DFT results

Task: estimate the r2SCAN result for cubic TaNaO3.
Answer: field gradient Vzz (Na) 0.00 ×10²¹ V/m², field gradient Vzz (Ta) 0.00 ×10²¹ V/m², field gradient Vzz (O) 1.41 ×10²¹ V/m², field gradient's asymmetry (O) 0.00, quadrupole coupling size (O) 0.872 MHz and highest NQR line (O) 0.262 MHz

Q: What does r2SCAN give for In2AuPtSr (space group P4/nmm)?
A: The field gradient Vzz (Sr) is 1.49 ×10²¹ V/m², the field gradient's asymmetry (Sr) is 0.00, the quadrupole coupling size (Sr) is 11.0 MHz and the highest NQR line (Sr) is 1.84 MHz.

Task: estimate the r2SCAN result for FeRh2Pt6 (space group P42/mnm).
Answer: field gradient Vzz (Fe) 0.53 ×10²¹ V/m², field gradient Vzz (Rh) 1.32 ×10²¹ V/m² and field gradient's asymmetry (Rh) 0.42

Q: What does r2SCAN give for Sc4FeGa (space group P-1)?
A: The field gradient Vzz (Fe) is -4.36 ×10²¹ V/m², the field gradient's asymmetry (Fe) is 0.38, the field gradient Vzz (Ga) is 7.73 ×10²¹ V/m², the field gradient's asymmetry (Ga) is 0.24, the quadrupole coupling size (Ga) is 31.9 MHz and the highest NQR line (Ga) is 16.1 MHz.

Q: What does r2SCAN give for CuAgSbS4 (space group Imma)?
A: The field gradient Vzz (Ag) is 2.71 ×10²¹ V/m², the field gradient's asymmetry (Ag) is 0.84, the field gradient Vzz (Cu) is -4.15 ×10²¹ V/m², the field gradient's asymmetry (Cu) is 0.06, the quadrupole coupling size (Cu) is 22.1 MHz and the highest NQR line (Cu) is 11.0 MHz.

Q: What does r2SCAN+rVV10 give for Rb2LaUSe4 (space group P2/m)?
A: The field gradient Vzz (La) is 4.45 ×10²¹ V/m², the field gradient's asymmetry (La) is 0.22, the quadrupole coupling size (La) is 22.2 MHz and the highest NQR line (La) is 4.73 MHz.

Q: What does r2SCAN+rVV10 give for AgYBaTe3 (space group P21/m)?
A: The field gradient Vzz (Ag) is 1.64 ×10²¹ V/m², the field gradient's asymmetry (Ag) is 0.07, the field gradient Vzz (Ba) is 2.52 ×10²¹ V/m², the field gradient's asymmetry (Ba) is 0.84, the quadrupole coupling size (Ba) is 14.4 MHz and the highest NQR line (Ba) is 8.00 MHz.

Q: What does r2SCAN+rVV10 give for Y6Si2AsTe3 (space group C2/m)?
A: The field gradient Vzz (Si) is 0.29 ×10²¹ V/m², the field gradient's asymmetry (Si) is 0.10, the field gradient Vzz (As) is 0.91 ×10²¹ V/m², the field gradient's asymmetry (As) is 0.55, the quadrupole coupling size (As) is 6.83 MHz and the highest NQR line (As) is 3.58 MHz.

Task: estimate the r2SCAN result for Zn4YCa (space group Immm).
Answer: field gradient Vzz (Ca) -1.66 ×10²¹ V/m², field gradient's asymmetry (Ca) 0.87, quadrupole coupling size (Ca) 1.63 MHz, highest NQR line (Ca) 0.321 MHz, field gradient Vzz (Y) 2.21 ×10²¹ V/m² and field gradient's asymmetry (Y) 0.00

Task: estimate the r2SCAN result for ZrSc4P5 (space group Immm).
Answer: field gradient Vzz (Zr) -1.31 ×10²¹ V/m², field gradient's asymmetry (Zr) 0.21, quadrupole coupling size (Zr) 5.57 MHz and highest NQR line (Zr) 1.66 MHz

Task: estimate the r2SCAN result for Ga3Zr4 (space group P6/mmm).
Answer: field gradient Vzz (Ga) -7.41 ×10²¹ V/m², field gradient's asymmetry (Ga) 0.79, quadrupole coupling size (Ga) 30.6 MHz and highest NQR line (Ga) 16.8 MHz

Q: What does r2SCAN+U give for SrFe2P2O8 (space group P21/c)?
A: The field gradient Vzz (Sr) is -5.97 ×10²¹ V/m², the field gradient's asymmetry (Sr) is 0.73, the quadrupole coupling size (Sr) is 44.0 MHz and the highest NQR line (Sr) is 7.01 MHz.

Q: What does r2SCAN give for Ba2Zn2Sn3 (space group Cmcm)?
A: The field gradient Vzz (Zn) is -2.60 ×10²¹ V/m², the field gradient's asymmetry (Zn) is 0.60, the quadrupole coupling size (Zn) is 7.66 MHz and the highest NQR line (Zn) is 2.17 MHz.

Task: estimate the r2SCAN result for YScPd (space group Pnma).
Answer: field gradient Vzz (Pd) 10.8 ×10²¹ V/m², field gradient's asymmetry (Pd) 0.19, quadrupole coupling size (Pd) 173 MHz and highest NQR line (Pd) 51.5 MHz

Q: What does r2SCAN give for Ni (space group I4/mmm)?
A: The field gradient Vzz (Ni) is 2.30 ×10²¹ V/m², the field gradient's asymmetry (Ni) is 0.00, the quadrupole coupling size (Ni) is 9.01 MHz and the highest NQR line (Ni) is 4.51 MHz.

Q: What does r2SCAN+rVV10 give for AlGa2BiSe6 (space group C2/c)?
A: The field gradient Vzz (Bi) is 8.93 ×10²¹ V/m², the field gradient's asymmetry (Bi) is 0.04, the quadrupole coupling size (Bi) is 91.1 MHz, the highest NQR line (Bi) is 15.2 MHz, the field gradient Vzz (Ga) is -6.52 ×10²¹ V/m² and the field gradient's asymmetry (Ga) is 0.31.